Simulation summary

Q: What does MACE-MPA-0+D3(BJ) (machine-learned potential) give for CN6O (Pnma) (at 8 GPa)?
A: The lowest optical phonon at the zone centre (negative if imaginary) is 37.90 cm⁻¹.

Task: estimate the rVV10 result for HfLi2Cl6 (R-3) (-3% uniaxial strain along [11-20], other dimensions held).
Answer: lowest optical phonon at the zone centre (negative if imaginary) 84.61 cm⁻¹

Q: What does MACE-MPA-0 (machine-learned potential) give for Ru5TaTi4 (P4/mmm)?
A: The lowest optical phonon at the zone centre (negative if imaginary) is 54.81 cm⁻¹.

Q: What does r2SCAN meta-GGA give for AgCu3Ta6 (Amm2)?
A: The lowest optical phonon at the zone centre (negative if imaginary) is 63.75 cm⁻¹.